## Nb4VRu5 (P4/mmm)
r²SCAN results
energy above hull: 67 meV/atom
cohesive energy: 6.44 eV/atom
states at Fermi level: 0.98 per eV per atom
unenhanced Sommerfeld coefficient: 23.2 mJ/(mol K²)
density: 10.06 g/cm³

## Sr2Pt4Zn3Sb (P-4m2)
r²SCAN results
energy above hull: 99 meV/atom
cohesive energy: 4.09 eV/atom
states at Fermi level: 0.32 per eV per atom
unenhanced Sommerfeld coefficient: 7.6 mJ/(mol K²)
density: 10.41 g/cm³
formation energy with spin-orbit coupling: -0.732 eV/atom

## PbC4NH5S2 (P-1)
r2SCAN+rVV10 results
vibrational entropy (50 K): 29 J/(mol K)
vibrational entropy (100 K): 68 J/(mol K)
vibrational entropy (200 K): 134 J/(mol K)
vibrational entropy (298 K): 188 J/(mol K)
vibrational entropy (600 K): 317 J/(mol K)
vibrational entropy (1000 K): 439 J/(mol K)

## B2 RuAl, -1.5% uniaxial deformation along [111]
PBEsol+DMFT results
electronic heat capacity coefficient γ: 4.494 mJ/(mol K²)